Computed values

formula; symmetry; case; method; result
tetragonal intermetallic Zr2MoZn; P4/mmm, #123; -; r2SCAN; "unscreened plasma frequency 4.86 eV; root mean square (RMS) electron velocity on the Fermi surface 4.25 ×10⁵ m/s; λ × ρ_0 9.59 ×10⁻¹⁶ Ω m²; lowest plasma frequency ω_p 4.19 eV; maximum Drude plasma frequency 5.16 eV; resistivity × MFP along the best axis 8.58 ×10⁻¹⁶ Ω m²"
Ba2InTeO6; Fm-3m; -; r2SCAN; "reflectance dip wavelength 490 nm; reflectance at the local minimum of the reflection spectrum 5 %"
rhombohedral Al4 B6 O15; R3, #146; holmium dopant on an aluminum site (Ho_Al), 9b site (0.02, 0.77, 0.06), under growth conditions most favorable to the defect; r2SCAN with HSE06 band edges; "formation energy in the +1 charge state with the Fermi level at the valence band maximum 1.64 eV; formation energy in the 0 charge state with the Fermi level at the valence band maximum 2.87 eV; formation energy in the -1 charge state with the Fermi level at the valence band maximum 10.02 eV; formation energy in the -2 charge state with the Fermi level at the valence band maximum 15.95 eV; formation energy in the -3 charge state with the Fermi level at the valence band maximum 23.53 eV; formation energy in the -4 charge state with the Fermi level at the valence band maximum 30.68 eV"
tetragonal intermetallic V2Mo3Ru; I41/amd, #141; -; r2SCAN; heat of formation -0.12 eV/atom